First-principles data

| Crystal | Symmetry | Case | Method | Result |
|---|---|---|---|---|
| Li2Ag2HgF6 | C2/m | - | DFT (r2SCAN) | shortest Li–F distance 2.00 Å; shortest Hg–F distance 2.30 Å; shortest Ag–F distance 2.36 Å |
| KCdCl$_3$ | Pnma, no. 62 | (100) facet, Cl termination above K | r2SCAN+rVV10 | energy of filled surface states above the top of the valence band 0.66 eV; mean in-plane tensile surface stress 0.2 N/m |
| MgCdInAsSe$_2$ | P3m1, no. 156 | (11$\bar{2}$0) facet | DFT (r2SCAN) | surface energy per unit area 0.5 J/m² |
| CsLiTlCl$_3$ | P2$_1$/m, no. 11 | - | r2SCAN+rVV10 shifted to the HSE06 gap | refractive index at 589 nm for light polarized at 12° to a 1.72; refractive index n$_b$ at 589 nm 1.74; index of refraction at 589 nm for light polarized 20° from the c-axis 1.75 |